First-principles data

- CO₂Zr₆ in P-31m: HSE06 cell volume 144.6 Å³, number of formula units Z 1
- AuBa₂Pt₃Sn₄ in P-4m2: r2SCAN+D3(BJ)+SOC cell volume 241.6 Å³, number of formula units Z 1, volume per atom 24.16 Å³
- HfNbS₄ in P2/m: PBE+D3(BJ) cell volume (Z = 1) 118.3 Å³
- B₁₂Gd in Fm-3m: PBEsol cell volume 417.5 Å³, number of formula units Z 4, volume per atom 8.028 Å³
- vacancy-ordered double perovskite Cs2TeBr6 in Fm-3m: PBEsol cell volume 1284 Å³, number of formula units Z 4, volume per atom 35.67 Å³
- Hf₃InTi₂ in Cmmm: r2SCAN cell volume 244.4 Å³, number of atoms in the cell 12, volume per atom 20.37 Å³
- rutile O₂Sn: r2SCAN cell volume 72.54 Å³, number of formula units Z 2
- Bi₂O₂Te in I4/mmm: MACE-MPA-0 (machine-learned potential) cell volume 205.7 Å³, number of formula units Z 2
- NaRbAu2 in Fm-3m: PBEsol cell volume 416.0 Å³, number of atoms in the cell 16, volume per atom 26.00 Å³
- In2Al3As3Bi2 in Imm2: PBEsol cell volume 565.6 Å³, number of formula units Z 2
- AlGa₅Sb₆ in C222: PBE cell volume 721.8 Å³, number of formula units Z 2
- C₂GeSi₃ in Imm2: PET-OMat-S (machine-learned potential) cell volume 160.2 Å³, number of atoms in the cell 12
- NbPdRb₂S₄ in Fddd: r2SCAN+rVV10 cell volume (Z = 8) 1747 Å³
- AsO₈VY₂ in I-4m2: r2SCAN cell volume (24 atoms) 317.0 Å³, volume per atom 13.21 Å³
- O₆Sr₂TiZr in I4/m: PET-MAD-S 1.6+D3(BJ) (machine-learned potential) cell volume 255.1 Å³, number of atoms in the cell 20
- Nb₂Pd₈Pt in C2/m: r2SCAN cell volume 335.7 Å³, number of atoms in the cell 22
- BrO₄Y₃ in P4/mmm: r2SCAN cell volume (8 atoms) 137.8 Å³, volume per atom 17.22 Å³
- BaCd₅Ir₂ in Immm: MACE-MPA-0 (machine-learned potential) cell volume 394.4 Å³, number of formula units Z 2
- half-Heusler HfIrSb: PBE cell volume 254.6 Å³, number of formula units Z 4, volume per atom 21.22 Å³
- Cr₃MnSi₄ in R3: LDA cell volume (hexagonal axes, 24 atoms) 273.0 Å³
- Cl₄Mo in Cmmm: rev-vdW-DF2 cell volume (10 atoms) 229.4 Å³
- CdCu₂O₅Zn₂ in R3m: MACE-MPA-0 (machine-learned potential) cell volume (hexagonal axes) 389.1 Å³, number of atoms in the cell 30
- Co₄GdLaLu₂Si₄ in Imm2: HISS (remark: doubtful: the cell isn't fully relaxed) cell volume (Z = 2) 440.7 Å³
- C4H6Cl10Si4 in P-1: PET-OMat-S+D3(BJ) (machine-learned potential) cell volume (24 atoms) 451.6 Å³